At the r²SCAN level, Ti3TaN [Pm-3m] shows a total magnetic moment per atom of 0.00 μB/atom.
According to r²SCAN, Mn1 N2 Si1 [Pna21, orthorhombic] (at 600 K) has a cubic-to-harmonic force ratio in percent at classical thermal displacements of 19, a percentage contribution of four-phonon processes to the scattering of heat-carrying phonons of 9 and a wave-like tunneling share of κL in percent of 2.
According to optB86b-vdW, Bi4Si3O12 [I-43d] has a formation enthalpy of -2.13 eV per atom.
According to r²SCAN, the In1 P3(10-11) surface [R-3m, rhombohedral] (top layer In, then P) has a WF of 4.57 eV.
According to r2SCAN+rVV10, Pr2Br5 [P21/m] has an average volume of praseodymium atoms by Bader partitioning of 21.9 Å^3 and an average volume of bromine atoms by Bader partitioning of 34.4 Å^3.
According to r²SCAN, O4 Pd1 Pt1 Rb2 [Amm2, orthorhombic] (+2.4% biaxial strain in the (100) plane) has a d_max from O to its first coordination shell of 1.972 Å and a strain perpendicular to the (100) plane of -0.537 %.
At the r2SCAN+D4 level, neutral antisite Ga on the In sublattice (next to 4 As) in As6 Ga5 In2 Sb1 [R3m, rhombohedral] (42-atom cell) shows a theoretical energy gap between occupied and unoccupied states of 0.000 eV.
At the G0W0 from r2SCAN level, Y3NbO7 [C2221] (start: r²SCAN) shows a smallest vertical quasi-particle gap at the G₀W₀ level with an r²SCAN reference of 5.24 eV and a ΔEg (direct minus fundamental, G0W0 from r²SCAN) of 0.24 eV.